1. orthorhombic Bi2Se3 (Pnma): r2SCAN+D3 ρ 7.65 g/cm3, E$_{hull}$ (compound itself excluded from the hull) 11 meV atom⁻¹; vs expt.: Bi2Se3 (hexagonal, R-3m): density = 7.5 g/cm³ (298 K)
2. PbS$_2$ (P4$_2$/mnm): r2SCAN ρ 5.636 g/cm3, mean NN distance 2.637 angstrom, lattice parameter a 6.353 angstrom, c lattice constant 3.961 angstrom, S-site bond length averaged over the 3 nearest neighbours 2.675 angstrom
3. Hf$_2$Pd (I4/mmm): r2SCAN ρ 13.31 g/cm3, E$_{hull}$ (compound itself excluded from the hull) -46 meV atom⁻¹, E$_{coh}$ 6.12 eV atom⁻¹, DOS at the Fermi level 0.58 per eV per atom
4. CsNbMoO$_6$ (Cc), NM calculation: r2SCAN ρ 4.85 g/cm3, E$_{coh}$ 5.84 eV atom⁻¹
5. Cs$_4$Fe$_2$O$_3$S$_2$ (P$\bar{3}$m1): r2SCAN+rVV10 ρ 4.30 g/cm3, E$_{coh}$ 4.08 eV atom⁻¹
6. Lu$_2$Cr$_3$O$_{12}$ (R32): r2SCAN+U ρ 3.63 g/cm3
7. LiNiCrO$_3$ (C2/m): r2SCAN+U ρ 5.17 g/cm3, E$_{hull}$ (compound itself excluded from the hull) 14 meV atom⁻¹
8. V2WO6 (P42/mnm): r2SCAN ρ 6.69 g/cm3, E$_{hull}$ (compound itself excluded from the hull) -20 meV atom⁻¹, E$_{coh}$ 6.36 eV atom⁻¹; vs expt.: density = 6560 kg/m³, or 6.56 g/cm³